DFT results

At the MACE-MPA-0+D3(BJ) (machine-learned potential) level, RbLaAu4O8 (I-4) shows a volume of the conventional unit cell of 410.8 Å³ and a number of atoms in the cell of 28.
According to rev-vdW-DF2, HfTa2S4Te2 (P3m1, #156) has a cell volume (9 atoms) of 199.3 Å³.
At the r²SCAN+U level, MnSnSb2O8 (Cmmm) shows a conventional cell volume (24 atoms) of 285.6 Å³ and a volume per atom of 11.90 Å³.
According to SCAN, intermetallic ZrInZn2 (I-4m2, #119) has a unit cell volume (8 atoms) of 147.5 Å³.
According to r²SCAN, In4AsN3 (Cm, #8) has a unit cell volume of 294.1 Å³ and a number of atoms in the cell of 16.
At the r²SCAN level, W3As4 (tungsten arsenide) (C2/m, #12) shows a unit-cell volume of 245.1 Å³ and a number of atoms in the cell of 14.
According to r²SCAN, Cs2NaYCl6 (dicesium sodium yttrium hexachloride) (Fm-3m, #225) has a unit cell volume (40 atoms) of 1237 Å³ and a volume per atom of 30.92 Å³.
At the LDA level, wurtzite ZnS (P63mc) shows a unit cell volume (4 atoms) of 74.68 Å³ and a volume per atom of 18.67 Å³.